First-principles data

When yttrium bismuth molybdenum nitride (YBiMo2N6) (space group C2/c, no. 15) is calculated with DFT (PBEsol), the cell volume is 603.7 Å³ and the number of atoms in the cell is 40.

When rock-salt lanthanum monoxide (space group Fm-3m, no. 225) is calculated with DFT (r2SCAN), the unit cell volume (Z = 4) is 137.3 Å³ and the volume per atom is 17.16 Å³.

We ran HSE12s on tantalum niobium nitride (Ta5Nb3N8) (space group Amm2, no. 38) and found that its cell volume V is 333.1 Å³, its number of formula units Z is 2 and its volume per atom is 10.41 Å³.

When lithium gallium tin sulfide (LiGaSnS4) (space group I-4, no. 82) is calculated with r2SCAN+rVV10, the unit cell volume is 316.5 Å³ and the number of formula units Z is 2.

We ran DFT (r2SCAN) on B6S (space group Pmna) and found that its unit cell volume (Z = 4) is 252.8 Å³ and its volume per atom is 9.030 Å³.

We ran PET-OMat-S (machine-learned potential) on Fe2Co2NiPt3 intermetallic (space group I4mm, no. 107) and found that its conventional cell volume (Z = 2) is 208.6 Å³.

When AgNOF4 (space group P21/c, no. 14) is calculated with hybrid DFT (HSE06), the conventional cell volume is 425.9 Å³ and the number of formula units Z is 4.

We ran DFT (PBEsol) on ScNa2SbSe3S (space group Pm, no. 6) and found that its unit cell volume (8 atoms) is 186.1 Å³ and its volume per atom is 23.26 Å³.